[r²SCAN+rVV10] monoclinic CsRbSnTeS₂ (C2/m): mean on site force constant (Cs) = 24 N/m, mean on site force constant (Rb) = 26 N/m, mean on site force constant (Sn) = 215 N/m, mean on site force constant (Te) = 75 N/m, mean on site force constant (S) = 98 N/m
[r²SCAN+U] rhombohedral CuMg₂Co₃O₈ (R3m): mean on site force constant (Cu) = 170 N/m, mean on site force constant (Mg) = 213 N/m, mean on site force constant (Co) = 487 N/m, mean on site force constant (O) = 250 N/m
[r²SCAN+rVV10] monoclinic Ba₆Te₃SeS₂ (C2/m): mean on site force constant (Ba) = 64 N/m, mean on site force constant (Te) = 63 N/m, mean on site force constant (Se) = 57 N/m, mean on site force constant (S) = 50 N/m
[r²SCAN+rVV10] tetragonal Sr₄SiP₄ (P4₂/nmc): mean on site force constant (Sr) = 75 N/m, mean on site force constant (Si) = 207 N/m, mean on site force constant (P) = 106 N/m
[r²SCAN+rVV10] CsSH (I4/m): mean on site force constant (Cs) = 29 N/m, mean on site force constant (H) = 130 N/m, mean on site force constant (S) = 154 N/m
[r²SCAN] triclinic RbCON₄H (P-1): mean on site force constant (Rb) = 33 N/m, mean on site force constant (C) = 863 N/m, mean on site force constant (O) = 395 N/m, mean on site force constant (N) = 636 N/m, mean on site force constant (H) = 210 N/m
[r²SCAN] ν-DyBO3 (P-1): mean on site force constant (Dy) = 240 N/m, mean on site force constant (B) = 629 N/m, mean on site force constant (O) = 326 N/m
[r²SCAN] orthorhombic ScFe₆Ga₆ (Immm): mean on site force constant (Sc) = 101 N/m, mean on site force constant (Fe) = 183 N/m, mean on site force constant (Ga) = 116 N/m
[r²SCAN] SrSiF (R-3m): mean on site force constant (Sr) = 107 N/m, mean on site force constant (Si) = 132 N/m, mean on site force constant (F) = 70 N/m
[r²SCAN+U+rVV10] hexagonal cesium nickel chloride (P6₃/mmc): mean on site force constant (Cs) = 28 N/m, mean on site force constant (Ni) = 118 N/m, mean on site force constant (Cl) = 70 N/m
[r²SCAN+U] rhombohedral CaNiPd₃O₈ (R-3m): mean on site force constant (Ca) = 104 N/m, mean on site force constant (Ni) = 185 N/m, mean on site force constant (Pd) = 623 N/m, mean on site force constant (O) = 227 N/m
[r²SCAN] trigonal silver aluminum selenide (P3m1): mean on site force constant (Ag) = 41 N/m, mean on site force constant (Al) = 111 N/m, mean on site force constant (Se) = 119 N/m
[r²SCAN] rhombohedral cesium hexafluorobismuthate (R-3): mean on site force constant (Cs) = 29 N/m, mean on site force constant (Bi) = 669 N/m, mean on site force constant (F) = 121 N/m
[r²SCAN] Ba2CaTeO6 (Fm-3m): mean on site force constant (Ba) = 89 N/m, mean on site force constant (Ca) = 176 N/m, mean on site force constant (Te) = 755 N/m, mean on site force constant (O) = 190 N/m
[r²SCAN+rVV10] rhombohedral MgIn₄SnSe₈ (R3m): mean on site force constant (Mg) = 77 N/m, mean on site force constant (In) = 95 N/m, mean on site force constant (Sn) = 91 N/m, mean on site force constant (Se) = 91 N/m
[r²SCAN] BaTi6O13 (P-1): mean on site force constant (Ba) = 74 N/m, mean on site force constant (Ti) = 342 N/m, mean on site force constant (O) = 208 N/m
[r²SCAN] niobium gallium carbide MAX phase (P6₃/mmc): mean on site force constant (Nb) = 272 N/m, mean on site force constant (Ga) = 98 N/m, mean on site force constant (C) = 254 N/m
[r²SCAN] trigonal BaSnTeO₆ (P312): mean on site force constant (Ba) = 84 N/m, mean on site force constant (Sn) = 442 N/m, mean on site force constant (Te) = 735 N/m, mean on site force constant (O) = 226 N/m
[r²SCAN] tetragonal Al₄CON₂ (I-42m): mean on site force constant (Al) = 319 N/m, mean on site force constant (C) = 400 N/m, mean on site force constant (O) = 200 N/m, mean on site force constant (N) = 329 N/m
[r²SCAN] orthorhombic Mg₂PdO₄ (Cmmm): mean on site force constant (Mg) = 155 N/m, mean on site force constant (Pd) = 684 N/m, mean on site force constant (O) = 223 N/m
[r²SCAN+rVV10] trigonal Mg₂In₂SeS₄ (P-3m1): mean on site force constant (Mg) = 75 N/m, mean on site force constant (In) = 169 N/m, mean on site force constant (Se) = 86 N/m, mean on site force constant (S) = 128 N/m
[r²SCAN] monoclinic Lu₂ZnO₄ (C2/m): mean on site force constant (Lu) = 262 N/m, mean on site force constant (Zn) = 204 N/m, mean on site force constant (O) = 191 N/m
[r²SCAN+rVV10] MgGa2Te4 (R-3m): mean on site force constant (Mg) = 73 N/m, mean on site force constant (Ga) = 118 N/m, mean on site force constant (Te) = 98 N/m
[r²SCAN+U] orthorhombic YMnAlO₅ (Pbam): mean on site force constant (Y) = 233 N/m, mean on site force constant (Mn) = 506 N/m, mean on site force constant (Al) = 336 N/m, mean on site force constant (O) = 249 N/m
[r²SCAN] rhombohedral Ba₂NdSbO₆ (R-3): mean on site force constant (Ba) = 85 N/m, mean on site force constant (Nd) = 256 N/m, mean on site force constant (Sb) = 572 N/m, mean on site force constant (O) = 169 N/m
[r²SCAN] sodalite-type Sr₄Al₆O₁₂S: mean on site force constant (Sr) = 106 N/m, mean on site force constant (Al) = 489 N/m, mean on site force constant (O) = 284 N/m, mean on site force constant (S) = 65 N/m
[r²SCAN+U] SrLaMo2O8 (I-4): mean on site force constant (Sr) = 114 N/m, mean on site force constant (La) = 174 N/m, mean on site force constant (Mo) = 757 N/m, mean on site force constant (O) = 219 N/m
[r²SCAN] monoclinic strontium sulfate (P2₁/c): mean on site force constant (Sr) = 103 N/m, mean on site force constant (S) = 1249 N/m, mean on site force constant (O) = 360 N/m
[r²SCAN] Ag2MoO4 (Fd-3m): mean on site force constant (Ag) = 45 N/m, mean on site force constant (Mo) = 883 N/m, mean on site force constant (O) = 213 N/m
[r²SCAN] orthorhombic Ca₂TaN₃ (Cmc2₁): mean on site force constant (Ca) = 138 N/m, mean on site force constant (Ta) = 614 N/m, mean on site force constant (N) = 239 N/m
[r²SCAN] SrGeTeO6 (P312): mean on site force constant (Sr) = 103 N/m, mean on site force constant (Ge) = 435 N/m, mean on site force constant (Te) = 781 N/m, mean on site force constant (O) = 253 N/m
[r²SCAN+U+rVV10] triclinic MnSb₂F₁₂ (P-1): mean on site force constant (Mn) = 157 N/m, mean on site force constant (Sb) = 799 N/m, mean on site force constant (F) = 164 N/m